Simulation summary

At the r²SCAN level, orthorhombic holmium oxide fluoride [Pnma] shows a shear modulus G of 51 GPa and a tensile modulus of 137 GPa.
At the HSE06+D3(BJ) level, 1T-vanadium(IV) telluride (+4.5% shear strain between [1-100] and [11-20]) shows a N(E) within ~0.2 eV of E$_{F}$ of 0.267 states/eV per atom, a spin polarisation near the Fermi level of 48.48 %, a maximum site-projected spin moment of 1.643 μB, an E$_{strain}$ of -9.054 meV/atom and a tangential stress of -0.546 GPa.
At the HSE level, cubic W$_{2}$MoRu [Fm-3m] shows a compression modulus of 321 GPa.
According to r²SCAN, monoclinic MnPt$_{2}$Se$_{6}$ [C2/m] has a net magnetization of 0.00 μB per atom.